Calculated properties

formula; symmetry; case; method; remark; barrier to splitting gaseous H2O in r2SCAN [eV]
tetragonal TiW2Au intermetallic; #131; (001) slab; DFT-r2SCAN; on (001), with the saddle 0.74 eV below the gas; 0.00